First-principles data

Calculations on SrPd2P (Pnma) with DFT-r2SCAN yield an energy above hull of 121 meV/atom, a cohesive energy of 4.18 eV/atom, a states at Fermi level of 0.44 per eV per atom, an unenhanced Sommerfeld coefficient of 4.16 mJ/(mol K²) and a density of 7.34 g/cm³. Calculations on La3MnPd12 (P4/mmm) with DFT-r2SCAN yield an energy above hull of 24 meV/atom, a cohesive energy of 4.70 eV/atom, a states at Fermi level of 0.43 per eV per atom, an unenhanced Sommerfeld coefficient of 16.2 mJ/(mol K²) and a density of 10.28 g/cm³. Calculations on Rb3PtP2 (C2/c) with r2SCAN+rVV10 yield an energy above hull of 53 meV/atom, a cohesive energy of 3.13 eV/atom, a states at Fermi level of 0.13 per eV per atom, an unenhanced Sommerfeld coefficient of 1.80 mJ/(mol K²), a density of 4.57 g/cm³ and a formation energy with spin-orbit coupling of -0.501 eV/atom. Calculations on Cr3Fe2Si2 (R3m) with DFT-r2SCAN yield an energy above hull of 134 meV/atom, a cohesive energy of 4.23 eV/atom, a states at Fermi level of 0.61 per eV per atom, an unenhanced Sommerfeld coefficient of 10.08 mJ/(mol K²) and a density of 6.85 g/cm³. With DFT-r2SCAN, we obtain for ScHf3Ru4 (Pmmm) an energy above hull of 0.0 meV/atom, a cohesive energy of 6.87 eV/atom, a states at Fermi level of 0.22 per eV per atom, an unenhanced Sommerfeld coefficient of 4.16 mJ/(mol K²), a density of 12.23 g/cm³ and a formation energy with spin-orbit coupling of -0.842 eV/atom. With r2SCAN+rVV10, we obtain for SrAgAs (I41md) an energy above hull of 75 meV/atom, a cohesive energy of 3.57 eV/atom, a states at Fermi level of 0.03 per eV per atom, an unenhanced Sommerfeld coefficient of 0.21 mJ/(mol K²) and a density of 5.96 g/cm³. Calculations on PtPS4 (P-1) with r2SCAN+rVV10 yield an energy above hull of 126 meV/atom, a cohesive energy of 3.88 eV/atom, a states at Fermi level of 0.60 per eV per atom, an unenhanced Sommerfeld coefficient of 8.40 mJ/(mol K²), a density of 4.08 g/cm³ and a formation energy with spin-orbit coupling of -0.210 eV/atom. Calculations on Rh6ZnGa5 (Cmmm) with DFT-r2SCAN yield an energy above hull of 0.0 meV/atom, a cohesive energy of 4.76 eV/atom, a states at Fermi level of 0.16 per eV per atom, an unenhanced Sommerfeld coefficient of 4.4 mJ/(mol K²) and a density of 10.62 g/cm³. Calculations on Ca2Ni4GaSn3 (P-4m2) with DFT-r2SCAN yield an energy above hull of 58 meV/atom, a cohesive energy of 3.94 eV/atom, a states at Fermi level of 0.57 per eV per atom, an unenhanced Sommerfeld coefficient of 13.4 mJ/(mol K²), a density of 6.51 g/cm³ and a formation energy with spin-orbit coupling of -0.401 eV/atom. Calculations on Y6Fe2In (Immm) with DFT-r2SCAN yield an energy above hull of 42 meV/atom, a cohesive energy of 4.19 eV/atom, a states at Fermi level of 0.75 per eV per atom, an unenhanced Sommerfeld coefficient of 15.84 mJ/(mol K²) and a density of 5.29 g/cm³. Calculations on NiAg3Au12 (P4/mmm) with DFT-r2SCAN yield an energy above hull of 29 meV/atom, a cohesive energy of 3.41 eV/atom, a states at Fermi level of 0.32 per eV per atom, an unenhanced Sommerfeld coefficient of 12.0 mJ/(mol K²), a density of 16.73 g/cm³ and a formation energy with spin-orbit coupling of -0.020 eV/atom. Calculations on HfZrBi4 (I422) with r2SCAN+rVV10 yield an energy above hull of 3 meV/atom, a cohesive energy of 4.11 eV/atom, a states at Fermi level of 0.23 per eV per atom, an unenhanced Sommerfeld coefficient of 3.24 mJ/(mol K²), a density of 11.73 g/cm³ and a formation energy with spin-orbit coupling of -0.259 eV/atom. Calculations on Pd7GeP2 (I4/mmm) with DFT-r2SCAN yield an energy above hull of 63 meV/atom, a cohesive energy of 4.39 eV/atom, a states at Fermi level of 0.54 per eV per atom, an unenhanced Sommerfeld coefficient of 12.6 mJ/(mol K²) and a density of 9.71 g/cm³. Calculations on Mg2Ta2Ir3 (R-3m) with DFT-r2SCAN yield an energy above hull of 50 meV/atom, a cohesive energy of 6.37 eV/atom, a states at Fermi level of 0.31 per eV per atom, an unenhanced Sommerfeld coefficient of 5.18 mJ/(mol K²), a density of 13.31 g/cm³ and a formation energy with spin-orbit coupling of -0.563 eV/atom. Calculations on Au2InAl2 (P63/mmc) with DFT-r2SCAN yield an energy above hull of 15 meV/atom, a cohesive energy of 3.67 eV/atom, a states at Fermi level of 0.35 per eV per atom, an unenhanced Sommerfeld coefficient of 4.15 mJ/(mol K²), a density of 9.46 g/cm³ and a formation energy with spin-orbit coupling of -0.423 eV/atom. With r2SCAN+rVV10, we obtain for dicesium chromium tetrachloride (Cs2CrCl4) (I4/mmm) an energy above hull of 9 meV/atom, a cohesive energy of 3.53 eV/atom, a states at Fermi level of 0.12 per eV per atom, an unenhanced Sommerfeld coefficient of 1.89 mJ/(mol K²) and a density of 3.59 g/cm³. With DFT-r2SCAN, we obtain for Y3CF3 (R-3) an energy above hull of 90 meV/atom, a cohesive energy of 5.93 eV/atom, a states at Fermi level of 0.46 per eV per atom, an unenhanced Sommerfeld coefficient of 7.56 mJ/(mol K²) and a density of 4.99 g/cm³. Calculations on BaMg2GaSi (I4mm) with DFT-r2SCAN yield an energy above hull of 0.0 meV/atom, a cohesive energy of 3.00 eV/atom, a states at Fermi level of 0.30 per eV per atom, an unenhanced Sommerfeld coefficient of 3.60 mJ/(mol K²) and a density of 3.80 g/cm³. Calculations on LaYAu4 (C2/m) with DFT-r2SCAN yield an energy above hull of 40 meV/atom, a cohesive energy of 4.49 eV/atom, a states at Fermi level of 0.45 per eV per atom, an unenhanced Sommerfeld coefficient of 6.30 mJ/(mol K²), a density of 12.36 g/cm³ and a formation energy with spin-orbit coupling of -0.866 eV/atom. Calculations on Sc3AuSi3 (C2/m) with DFT-r2SCAN yield an energy above hull of 28 meV/atom, a cohesive energy of 5.03 eV/atom, a states at Fermi level of 0.45 per eV per atom, an unenhanced Sommerfeld coefficient of 7.49 mJ/(mol K²), a density of 5.51 g/cm³ and a formation energy with spin-orbit coupling of -0.828 eV/atom. With DFT-r2SCAN, we obtain for ordered Mg2.5Zn0.5In (P63/mmc) an energy above hull of 73 meV/atom, a cohesive energy of 1.91 eV/atom, a states at Fermi level of 0.28 per eV per atom, an unenhanced Sommerfeld coefficient of 2.68 mJ/(mol K²) and a density of 3.78 g/cm³. Calculations on MnPd2Zn (P4/mmm) with DFT-r2SCAN yield an energy above hull of 30 meV/atom, a cohesive energy of 3.77 eV/atom, a states at Fermi level of 0.24 per eV per atom, an unenhanced Sommerfeld coefficient of 2.28 mJ/(mol K²) and a density of 9.55 g/cm³. With r2SCAN+rVV10, we obtain for Cs2SbBr5Cl (I4mm) an energy above hull of 2 meV/atom, a cohesive energy of 2.84 eV/atom, a states at Fermi level of 0.40 per eV per atom, an unenhanced Sommerfeld coefficient of 8.46 mJ/(mol K²), a density of 4.44 g/cm³ and a formation energy with spin-orbit coupling of -1.382 eV/atom. With DFT-r2SCAN, we obtain for TiNb3Ga2N2 (P3m1) an energy above hull of 100 meV/atom, a cohesive energy of 5.84 eV/atom, a states at Fermi level of 0.34 per eV per atom, an unenhanced Sommerfeld coefficient of 6.48 mJ/(mol K²) and a density of 7.53 g/cm³. With DFT-r2SCAN, we obtain for Sc13Zr3 (Amm2) an energy above hull of 73 meV/atom, a cohesive energy of 4.27 eV/atom, a states at Fermi level of 1.00 per eV per atom, an unenhanced Sommerfeld coefficient of 37.8 mJ/(mol K²) and a density of 3.62 g/cm³. Calculations on LaCu2P2 (I4/mmm) with DFT-r2SCAN yield an energy above hull of 0.0 meV/atom, a cohesive energy of 4.53 eV/atom, a states at Fermi level of 0.30 per eV per atom, an unenhanced Sommerfeld coefficient of 3.55 mJ/(mol K²) and a density of 6.38 g/cm³. With r2SCAN+rVV10, we obtain for Ba2YS3 (P-3m1) an energy above hull of 35 meV/atom, a cohesive energy of 5.37 eV/atom, a states at Fermi level of 0.27 per eV per atom, an unenhanced Sommerfeld coefficient of 3.78 mJ/(mol K²) and a density of 4.60 g/cm³. With DFT-r2SCAN, we obtain for CuGe13Si17P (Pm) an energy above hull of 58 meV/atom, a cohesive energy of 4.24 eV/atom, a states at Fermi level of 0.09 per eV per atom, an unenhanced Sommerfeld coefficient of 6.7 mJ/(mol K²) and a density of 3.76 g/cm³. Calculations on Sc2CoAs2 (P63/mmc) with DFT-r2SCAN yield an energy above hull of 145 meV/atom, a cohesive energy of 4.83 eV/atom, a states at Fermi level of 0.18 per eV per atom, an unenhanced Sommerfeld coefficient of 2.10 mJ/(mol K²) and a density of 5.66 g/cm³. With DFT-r2SCAN, we obtain for BaMg2Zn (Cmcm) an energy above hull of 4 meV/atom, a cohesive energy of 1.87 eV/atom, a states at Fermi level of 0.61 per eV per atom, an unenhanced Sommerfeld coefficient of 5.80 mJ/(mol K²) and a density of 3.52 g/cm³. With DFT-r2SCAN, we obtain for VCrCo (P4/nmm) an energy above hull of 71 meV/atom, a cohesive energy of 4.33 eV/atom, a states at Fermi level of 0.74 per eV per atom, an unenhanced Sommerfeld coefficient of 5.19 mJ/(mol K²) and a density of 7.37 g/cm³. Calculations on YbZnIn (P63/mmc) with DFT-r2SCAN yield an energy above hull of 13 meV/atom, a cohesive energy of 2.44 eV/atom, a states at Fermi level of 0.68 per eV per atom, an unenhanced Sommerfeld coefficient of 4.80 mJ/(mol K²), a density of 8.62 g/cm³ and a formation energy with spin-orbit coupling of -0.489 eV/atom.